We ran r2SCAN+U on TiCa<sub>3</sub>O<sub>4</sub> (space group P-1) and found that its compression modulus is 126 GPa. We ran r2SCAN meta-GGA on InRu<sub>2</sub>Nb<sub>2</sub> (space group Cmcm) and found that its absorption cross section per unit volume of a small sphere in water from 400 to 700 nm is 7.9 μm²/μm³ and its absorption cross section per unit volume of a small sphere in water from 700 to 1350 nm is 2.9 μm²/μm³. When a Ta-for-Nb substitution (Ta<sub>Nb</sub>) in A15 niobium-germanium (space group Pm-3n) (substitution level 1/24) is calculated with HSE06 hybrid DFT (remark: doubtful: the cells may differ in a second way, such as a distortion that only some of them made, so their differences needn't come from the stated change), the electronic density of states near the Fermi level (within about 0.4 eV) is 0.775 states/eV per atom. When hole transport in LaP<sub>5</sub> (lanthanum pentaphosphide) (space group P2<sub>1</sub>/m) is calculated with r2SCAN + SOC (remark: The undoped crystal's own electrons and holes change the coefficient by 10 μV/K or more up to 10¹⁸ per cm³ at 300 K, up to 10¹⁹ at 600 K and up to 10²⁰ at 900 K, and the second set's often at heavier doping and lower temperature too. Those values, of which some even have their sign reversed, hang on the gap, and on giving electrons and holes the same relaxation time. r2SCAN usually makes a gap too narrow. HSE06 gives these bands a gap of 0.61 eV), the Seebeck coefficient α for a doping density of 1e+18/cm³ at 600 K is -5 μV/K, the Seebeck coefficient α for a doping density of 1e+19/cm³ at 600 K is 234 μV/K, the Seebeck coefficient α for a doping density of 1e+20/cm³ at 600 K is 220 μV/K and the Seebeck coefficient α for a doping density of 1e+21/cm³ at 600 K is 70 μV/K.